First-principles data

crystal; space group; case; method; optimized power factor S²σ for electron doping (directional mean, model calibrated on full matrix elements) [μW/(cm K²)]
defect chalcopyrite CdGa2Se4; I-4, #82; -; a model fitted to full electron-phonon transport (PBEsol, on bands fitted to HSE06's); 5.6
HgBeTe2; I-42d, #122; carriers: electrons; a model fitted to full electron-phonon transport (PBEsol, on bands fitted to HSE06's, with spin-orbit coupling); 13
GeBr4; P-43m, #215; carriers: electrons; a model fitted to full electron-phonon transport (PBEsol, on bands fitted to HSE06's); 4.3
AgZn2BO4; I-42m; -; a model fitted to full electron-phonon transport (PBEsol, on bands fitted to HSE06's); 3.5
Cu2GaBSe4; I-4, #82; -; a model fitted to full electron-phonon transport (PBEsol, on bands fitted to HSE06's); 13